DFT results

r2SCAN+U gives tetragonal SrMnF₄ (space group I4/mcm, #140) a magnetic moment of 0.00 μ_B/atom.

r2SCAN gives tetragonal MnRh₂Ga₃ (space group P4/mmm, #123) a magnetic moment of 0.00 μ_B/atom.

r2SCAN predicts that Rh4Co (space group C2/m) has a magnetic moment of 0.49 μ_B/atom.

r2SCAN+rVV10 gives rhombohedral K₃SbSe₄ (potassium tetraselenoantimonate) (space group R3c, #161) a magnetic moment of 0.00 μ_B/atom.

r2SCAN+rVV10 predicts that orthorhombic Ni₄Bi₂S (space group Cmcm, #63) (remark: the magnetic order is undecided) has a magnetic moment of 0.00 μ_B/atom.

r2SCAN predicts that monoclinic WNi₅Rh₆ (space group C2/m, #12) has a magnetic moment of 0.53 μ_B/atom.

r2SCAN gives Sc2Co17 (space group R-3m) a magnetic moment of 1.50 μ_B/atom.

r2SCAN predicts that HoPtGa (space group Pnma) (remark: 4f moments left out) has a magnetic moment of 0.00 μ_B/atom.

r2SCAN+rVV10 predicts that orthorhombic BiAuHfTe₄ (space group Pnma, #62) has a magnetic moment of 0.00 μ_B/atom.

revTPSS predicts that hexagonal PtCu (space group P6₃/mmc, #194) has a magnetic moment of 0.00 μ_B/atom.

r2SCAN gives cubic MoCrFe₄ (space group F4̄3m, #216) a magnetic moment of 1.99 μ_B/atom.

r2SCAN+rVV10 predicts that orthorhombic Mg₃SnP₂Se₂ (space group Pmc2₁, #26) has a magnetic moment of 0.00 μ_B/atom.